Calculated properties

When Fe14IrMn in Cmmm, No. 65 is calculated with r²SCAN, the magnitude of the Mn spin magnetic moment with spin-orbit coupling is 3.45 μ_B, the magnitude of the Ir spin magnetic moment with spin-orbit coupling is 0.66 μ_B and the net spin moment μS from a spin-orbit calculation is 42.23 μB per formula unit.